When a Bi vacancy in BiSbS₃ [Pnma, #62] (in the growth that favours it most) is calculated with r²SCAN+rVV10 with HSE06 band edges, the formation energy with Fermi level at valence band top (charge -3) is 3.76 eV.
We ran r²SCAN with HSE06 band edges on the H interstitial in B3 zinc oxide (in the growth that favours it most) and found that its formation energy with Fermi level at valence band top (charge 0) is 1.73 eV.